With a learned potential, harmonic, on a structure that the potential relaxed and DFT didn't, we obtain for Na₂BaO (P4/nmm, No. 129) a first phononic band gap edge ratio from a machine-learned interatomic potential (upper/lower, 1 when there is no gap) of 1, a vibrational zero-point energy calculated with a machine learning force field of 24.2 meV atom⁻¹ and a vibrational entropy at 298 K from a machine-learning potential of 162.8 J/(mol K).

With a learned potential, harmonic, on a structure that the potential relaxed and DFT didn't, we obtain for zirconium thallium carbide MAX phase (Zr2TlC) a first phononic band gap edge ratio from a machine-learned interatomic potential (upper/lower, 1 when there is no gap) of 1.03, a vibrational zero-point energy calculated with a machine learning force field of 48.1 meV atom⁻¹ and a vibrational entropy at 298 K from a machine-learning potential of 113.6 J/(mol K).